{"formula": "Ra2Zr6N9", "sg": "P-3", "xc": "DFT (r2SCAN)", "volume [A^3/atom]": 22.7}
{"formula": "SrRhAgP", "sg": "P4/nmm", "xc": "DFT (r2SCAN)", "interband part of Im ε(ω) at a photon energy of 0.5 eV": 43, "interband part of Im ε(ω) at a photon energy of 0.75 eV": 42, "interband part of Im ε(ω) at a photon energy of 1 eV": 29, "interband part of Im ε(ω) at a photon energy of 1.25 eV": 25, "interband part of Im ε(ω) at a photon energy of 1.5 eV": 17, "interband part of Im ε(ω) at a photon energy of 2 eV": 7.4}